{"formula": "AgAlNa2P2", "sg": "Cmce, orthorhombic", "xc": "r2SCAN+rVV10", "magnetic moment per formula unit [μB]": 0.00}